Simulation summary

When ordered Mg0.5Hg0.5Se (P3m1) is calculated with hybrid DFT (HSE06), the theoretical direct band gap is 1.14 eV, the theoretical E_gap with SO coupling is 1.03 eV and the theoretical lowest direct bandgap including spin-orbit interaction is 1.03 eV.